We ran r2SCAN+rVV10 shifted to the HSE06 gap on ZrGeTeSe3 (No. 36) and found that its static refractive index n(0) is 3.07, its high-frequency dielectric constant ε∞ is 9.40, its n at 589 nm is 3.59, its double refraction at long wavelengths is 0.279, its optical anisotropy Δn (589 nm) is 0.630 and its direct absorption onset at α = 1 μm⁻¹ is 1.76 eV.

When Cr2AgPmO8 (No. 119) is calculated with r2SCAN shifted to the HSE06 gap, the static refractive index n(0) is 2.23, the high-frequency dielectric constant ε∞ is 4.96, the n at 589 nm is 2.37, the double refraction at long wavelengths is 0.110, the optical anisotropy Δn (589 nm) is 0.127 and the direct absorption onset at α = 1 μm⁻¹ is 3.06 eV.

When PdTlRbCl4 (No. 47) is calculated with r2SCAN+rVV10 shifted to the HSE06 gap, the static refractive index n(0) is 1.85, the high-frequency dielectric constant ε∞ is 3.41, the n at 589 nm is 1.90, the double refraction at long wavelengths is 0.175, the optical anisotropy Δn (589 nm) is 0.206 and the constringence is 23.

We ran r2SCAN shifted to the HSE06 gap on Ca6N3IF2 (No. 164) and found that its static refractive index n(0) is 2.13, its high-frequency dielectric constant ε∞ is 4.53, its n at 589 nm is 2.24, its double refraction at long wavelengths is 0.032, its optical anisotropy Δn (589 nm) is 0.033 and its direct absorption onset at α = 1 μm⁻¹ is 3.05 eV.

We ran r2SCAN+U+rVV10 shifted to the HSE06 gap on Mn2TeO3Br2 (No. 11) and found that its static refractive index n(0) is 2.06, its high-frequency dielectric constant ε∞ is 4.25, its n at 589 nm is 2.13, its double refraction at long wavelengths is 0.186, its optical anisotropy Δn (589 nm) is 0.219 and its constringence is 21.

When barium orthogermanate (No. 14) is calculated with r2SCAN shifted to the HSE06 gap, the static refractive index n(0) is 1.73, the high-frequency dielectric constant ε∞ is 3.01, the n at 589 nm is 1.76, the double refraction at long wavelengths is 0.024, the optical anisotropy Δn (589 nm) is 0.026 and the constringence is 45. As measured, Ba2GeO4 (orthorhombic, Pnma) has a refractive index of 1.87 (at 589 nm, greatest principal value).

When Ag2P2O7 (No. 12) is calculated with r2SCAN shifted to the HSE06 gap, the static refractive index n(0) is 2.32, the high-frequency dielectric constant ε∞ is 5.38, the n at 589 nm is 3.66, the double refraction at long wavelengths is 1.009, the optical anisotropy Δn (589 nm) is 3.150 and the direct absorption onset at α = 1 μm⁻¹ is 2.17 eV.

When N2H8V3O8 (No. 100) is calculated with r2SCAN+U+rVV10 shifted to the HSE06 gap, the static refractive index n(0) is 1.90, the high-frequency dielectric constant ε∞ is 3.61, the n at 589 nm is 1.98, the double refraction at long wavelengths is 0.011, the optical anisotropy Δn (589 nm) is 0.038 and the constringence is 12.

We ran r2SCAN+U shifted to the HSE06 gap on NiBiCaO5 (No. 14) and found that its static refractive index n(0) is 2.06, its high-frequency dielectric constant ε∞ is 4.26, its n at 589 nm is 2.19, its double refraction at long wavelengths is 0.156, its optical anisotropy Δn (589 nm) is 0.202 and its direct absorption onset at α = 1 μm⁻¹ is 2.63 eV.

We ran r2SCAN shifted to the HSE06 gap on NbLaNaKO5 (No. 129) and found that its static refractive index n(0) is 1.87, its high-frequency dielectric constant ε∞ is 3.51, its n at 589 nm is 1.91, its double refraction at long wavelengths is 0.011, its optical anisotropy Δn (589 nm) is 0.015 and its constringence is 37.

When Rb3EuF7 (Cm) is calculated with r2SCAN shifted to the HSE06 gap, the static refractive index n(0) is 1.69, the high-frequency dielectric constant ε∞ is 2.85, the n at 589 nm is 1.40, the double refraction at long wavelengths is 0.090, the optical anisotropy Δn (589 nm) is 0.635 and the direct absorption onset at α = 1 μm⁻¹ is 1.07 eV.

When C14H14N4S2 (P21/c) is calculated with r2SCAN+rVV10 shifted to the HSE06 gap, the static refractive index n(0) is 1.85, the high-frequency dielectric constant ε∞ is 3.42, the n at 589 nm is 1.91, the double refraction at long wavelengths is 0.251, the optical anisotropy Δn (589 nm) is 0.291 and the constringence is 16.

When PuLaBr5 (No. 11) is calculated with r2SCAN+rVV10 shifted to the HSE06 gap, the static refractive index n(0) is 2.62, the high-frequency dielectric constant ε∞ is 6.86, the n at 589 nm is 1.94, the double refraction at long wavelengths is 0.676, the optical anisotropy Δn (589 nm) is 0.208 and the direct absorption onset at α = 1 μm⁻¹ is 0.67 eV.

We ran r2SCAN shifted to the HSE06 gap with spin–orbit coupling on BiAcCaTe (No. 160) and found that its static refractive index n(0) is 3.17, its high-frequency dielectric constant ε∞ is 10.0, its n at 589 nm is 3.39, its double refraction at long wavelengths is 0.056, its optical anisotropy Δn (589 nm) is 0.074 and its direct absorption onset at α = 1 μm⁻¹ is 1.06 eV.

When PaPO4F2 (No. 59) is calculated with r2SCAN+rVV10 shifted to the HSE06 gap, the static refractive index n(0) is 1.61, the high-frequency dielectric constant ε∞ is 2.58, the n at 589 nm is 1.63, the double refraction at long wavelengths is 0.012, the optical anisotropy Δn (589 nm) is 0.015 and the constringence is 42.

When NaInI4O12 (No. 14) is calculated with r2SCAN+rVV10 shifted to the HSE06 gap, the static refractive index n(0) is 2.02, the high-frequency dielectric constant ε∞ is 4.07, the n at 589 nm is 2.07, the double refraction at long wavelengths is 0.186, the optical anisotropy Δn (589 nm) is 0.203 and the constringence is 25.

When C10H8Cl2N2S2Sn (No. 15) is calculated with r2SCAN+rVV10 shifted to the HSE06 gap, the static refractive index n(0) is 1.91, the high-frequency dielectric constant ε∞ is 3.66, the n at 589 nm is 1.98, the double refraction at long wavelengths is 0.135, the optical anisotropy Δn (589 nm) is 0.161 and the constringence is 17.

When In2(TeO3)3 (Pnma) is calculated with r2SCAN shifted to the HSE06 gap, the static refractive index n(0) is 2.09, the high-frequency dielectric constant ε∞ is 4.36, the n at 589 nm is 2.15, the double refraction at long wavelengths is 0.094, the optical anisotropy Δn (589 nm) is 0.104 and the constringence is 24.

We ran r2SCAN+rVV10 shifted to the HSE06 gap on NpCa2Cs3S6 (No. 12) and found that its static refractive index n(0) is 2.16, its high-frequency dielectric constant ε∞ is 4.69, its n at 589 nm is 2.37, its double refraction at long wavelengths is 0.052, its optical anisotropy Δn (589 nm) is 0.151 and its direct absorption onset at α = 1 μm⁻¹ is 2.21 eV.

When RbTa3O12Te2 (No. 57) is calculated with r2SCAN shifted to the HSE06 gap, the static refractive index n(0) is 2.05, the high-frequency dielectric constant ε∞ is 4.20, the n at 589 nm is 2.10, the double refraction at long wavelengths is 0.099, the optical anisotropy Δn (589 nm) is 0.109 and the constringence is 27.

We ran r2SCAN+rVV10 shifted to the HSE06 gap on C24H24N2O2 (P-1) and found that its static refractive index n(0) is 1.86, its high-frequency dielectric constant ε∞ is 3.44, its n at 589 nm is 2.08, its double refraction at long wavelengths is 0.464, its optical anisotropy Δn (589 nm) is 0.935 and its direct absorption onset at α = 1 μm⁻¹ is 1.98 eV.

When antiperovskite Mg3PN is calculated with r2SCAN shifted to the HSE06 gap, the static refractive index n(0) is 2.77, the high-frequency dielectric constant ε∞ is 7.65, the n at 589 nm is 3.04, the direct absorption onset at α = 1 μm⁻¹ is 2.52 eV, the computed absorption onset energy minus bandgap is 0.02 eV and the direct absorption onset at α = 10 μm⁻¹ is 3.12 eV.

When NaK2AsCl6 (No. 148) is calculated with r2SCAN+rVV10 shifted to the HSE06 gap, the static refractive index n(0) is 1.87, the high-frequency dielectric constant ε∞ is 3.50, the n at 589 nm is 1.94, the double refraction at long wavelengths is 0.006, the optical anisotropy Δn (589 nm) is 0.003 and the constringence is 18.

When Cs6O2Te (P31m) is calculated with r2SCAN+rVV10 shifted to the HSE06 gap, the static refractive index n(0) is 1.93, the high-frequency dielectric constant ε∞ is 3.73, the n at 589 nm is 2.05, the double refraction at long wavelengths is 0.031, the optical anisotropy Δn (589 nm) is 0.055 and the direct absorption onset at α = 1 μm⁻¹ is 3.01 eV.